Computed values

Within DFT-r2SCAN, Ba2BiGaO6 in Fm-3m, #225 is found to have a field gradient Vzz (Ba) of 0.00 ×10²¹ V/m², a field gradient Vzz (Bi) of 0.00 ×10²¹ V/m², a field gradient Vzz (Ga) of 0.00 ×10²¹ V/m², a field gradient Vzz (O) of 13.2 ×10²¹ V/m², a field gradient's asymmetry (O) of 0.00 and a quadrupole coupling size (O) of 8.14 MHz.